Calculated properties

At the TASK level, Sn2ZrTiO6 (space group I4mm) shows a mh* (harmonic average over directions) of 0.546 m₀.
At the DD-RSH-CAM level, Al_Si in FeSi-type ruthenium monosilicide (space group P2_13) shows a (0/-) defect level above the top of the valence band of 0.01 eV and a (0/-) defect level below the bottom of the conduction band of 0.49 eV.
According to PBEsol+DMFT, CoNiAs (space group P4/nmm) has a largest lasting magnetic moment of any d shell in the paramagnetic regime of 0.069 μB, a maximum instantaneous local moment of a d shell of 1.390 μB and a quasiparticle mass enhancement of 1.438.
At the r2SCAN meta-GGA level, BaP8 (space group P-1) shows an RMS atomic displacement (Ba, a axis, 298 K) of 0.102 Å, an RMS atomic displacement (Ba, b axis, 298 K) of 0.105 Å, a r.m.s. amplitude of thermal vibration of Ba along the c-axis at T = 298 K of 0.112 Å, an RMS atomic displacement (P, a axis, 298 K) of 0.104 Å, an RMS atomic displacement (P, b axis, 298 K) of 0.096 Å and a r.m.s. amplitude of thermal vibration of P along the c-axis at T = 298 K of 0.097 Å.
At the r2SCAN+rVV10 level, Rh(001) on ScPO4(100) (zircon structure) shows a separation between the metal and substrate slabs of 1.96 Å.
At the HSE06 hybrid DFT level, NbV4W (space group F-43m) shows a lowest optical phonon frequency at Γ (imaginary shown as negative) of 171.6 cm-1.
At the r2SCAN with HSE06 band edges level, Ni_Sn in Tb3CuSnS7 (space group P6_3) (in the growth that favours it most) (remark: further charges may be stable) shows an E_form (EF at midgap) of 1.70 eV.
At the LAK level, CH7N7O4 (space group Pc) shows a calculated Eg (direct) of 2.785 eV.
According to a photovoltaic cell's simulation (drift-diffusion, with HSE06's gap and AMSET on r2SCAN's bands), Mg2Cd2Te3Se (space group Cmm2) (light: 638, lifetime: 1, gap: HSE06, bands: semilocal) has a laser power converter efficiency at a wavelength of 638 nm of 0.00 %.
At the HSE06 hybrid DFT level, In_Au (14-fold site) in BaAu8Cu4 (space group C2/m) (1 in 16) shows a ΔE_sub of -0.19 eV.
At the r2SCAN+rVV10 level, I4/mmm WSi2(110) on Fm-3m Rb2PtCl6(111) (remark: this method failed a lab check: work of separation) shows a W_sep of 0.80 J m-2.
At the r2SCAN+rVV10 level, BiMgInBr6 (space group P-31c) shows an EFG Vzz (Bi) of 1.24 ×10²¹ V/m², an EFG asymmetry parameter η at the Bi site of 0.00, a magnitude of the Bi quadrupole coupling constant of 12.6 MHz, a max. NQR freq. (Bi) of 2.11 MHz, an EFG Vzz (Mg) of -0.093 ×10²¹ V/m² and an EFG asymmetry parameter η at the Mg site of 0.00.
According to r2SCAN+U, AgMnO2 (space group C2/m) has an RMS atomic displacement (O, a axis, 298 K) of 0.095 Å, an RMS atomic displacement (O, b axis, 298 K) of 0.076 Å and a r.m.s. amplitude of thermal vibration of O along the c-axis at T = 298 K of 0.089 Å.
According to r2SCAN meta-GGA, HfFe4Sn (space group F-43m) has an EFG Vzz (Hf) of 0.00 ×10²¹ V/m², an EFG Vzz (Fe) of -9.20 ×10²¹ V/m², an EFG asymmetry parameter η at the Fe site of 0.00 and an EFG Vzz (Sn) of 0.00 ×10²¹ V/m².
At the r2SCAN+D3(BJ) level, TaPtTe5 (space group Cmcm) (+3% biaxial strain in the (010) plane) shows a calculated E_gap of 0.00 eV.
At the rVV10 level, a freestanding sheet of PbSnSe2 (two layers, turned 180°, Pb over Sn) (remark: doubtful) shows an electron work function of 5.61 eV.
At the r2SCAN meta-GGA level, V3Fe5Zn2 (space group P4/mmm) shows a V/N of 12.8 Å³/atom.
According to r2SCAN meta-GGA, the (100) face of Cu2GeTe2Se (space group Imm2) has a surface energy γ of 0.37 J m-2.
According to r2SCAN meta-GGA, LaGaSn (space group Cc) has a density of states at the Fermi level of 0.064 per eV per atom.
At the r2SCAN meta-GGA level, Sr2Pd3Si2 (space group C2/m) shows a reflectivity at 450 nm of 39 %, a reflectivity at 550 nm of 44 %, a reflectivity at 633 nm of 49 % and a reflectivity at 650 nm of 52 %.
According to r2SCAN meta-GGA, Ti3GaCN (space group P-3m1) (remark: metallic, and in good metals electrons carry most of the heat) has a B/G of 1.36, a compressional wave velocity of 8.13 km/s, a vt of 4.96 km/s, a mean sound velocity vm of 5.48 km/s, a characteristic Debye temperature Θ of 709 K and a theoretical minimum κL of 1.9 W m⁻¹ K⁻¹.
At the AMSET without the carriers' screening of phonons (r2SCAN's bands fitted to HSE06's, with spin-orbit coupling) level, Ag2Al2TeS3 (space group C2) shows a relative contribution of polar optical phonons to electron scattering in the pure crystal at 900 K of 95 %, an AMSET n-type PF_best/PF_worst at 900 K and the optimal doping for the best axis of 1.1, an AMSET power factor at 900 K and optimal electron doping along the most favourable axis of 5.8 μW/(cm K²), an electrical conductivity σ calculated with AMSET for 10¹⁹ cm⁻³ electron doping at 900 K of 60 S/cm and an AMSET carrier mobility at an n-type doping level of 10¹⁹ cm⁻³ and T = 900 K of 38 cm² V⁻¹ s⁻¹.
At the r2SCAN meta-GGA level, Ti2ZrMoSe8 (space group C2/m) shows a net magnetic moment μ of 0.18 μB/atom.
At the r2SCAN+rVV10 level, CsHBrF (space group Pm) shows a F 2p orbital occupancy per atom of 5.6 and a mean energy of the filled fluorine 2p states measured from the valence band edge of -4.93 eV.
At the the RPA on the volume (on r2SCAN's orbitals) level, sulvanite-type copper tantalum selenide shows a RPA equilibrium volume of 22.45 Å³/atom.
At the HSE06+D3(BJ) level, ScSb3Se2Te4 (space group R3m) (remark: doubtful: it includes the strain energy of another functional's geometry) shows an E_f of -0.52 eV/atom.
According to r2SCAN meta-GGA, In2MoTeO8 (space group Cmmm) has a CIE L* of 54, a colour parameter a* of 14, a colour coordinate b* of 17 and a chroma C* of 22.
At the r2SCAN meta-GGA level, Dy3ReO7 (space group C222_1) shows a conduction-band effective mass of 3.70 m₀.
At the r2SCAN meta-GGA level, BaCaGaF7 (space group P2/c) shows a compression modulus of 66 GPa.
According to r2SCAN+rVV10, a thallium(0001)/cadmium telluride (111)B junction has a shortest nearest-neighbour distance across the interface of 2.91 Å and an interface dipole of -0.676 eV.
According to r2SCAN meta-GGA, CsInI2 (space group R-3m) has a ρ of 4.126 g/cm3, a mean NN distance of 3.630 Å, an a-axis lattice constant of 5.222 Å, a c of 25.64 Å and an average I-site bond length (6 nearest neighbors) of 3.701 Å.
At the r2SCAN+D3(BJ)-ATM level, Mo6Ag (space group Fmmm) shows a V/N of 15.7 Å³/atom.